Calculated properties

tetragonal Y₂RuCu₃Ga₄ in P4̄m2, no. 115 was studied in DFT (r2SCAN), where its interband contribution to ε2 at 3 eV equals 9.4 and its interband contribution to ε2 at 5 eV equals 8.4.

tetragonal RuPd₃Al₄ in P4/mmm, no. 123 was studied in DFT (r2SCAN), where its interband contribution to ε2 at 0.5 eV equals 55, its interband contribution to ε2 at 0.75 eV equals 30, its interband contribution to ε2 at 1 eV equals 26, its interband contribution to ε2 at 1.25 eV equals 22, its interband contribution to ε2 at 1.5 eV equals 15 and its interband contribution to ε2 at 2 eV equals 9.3.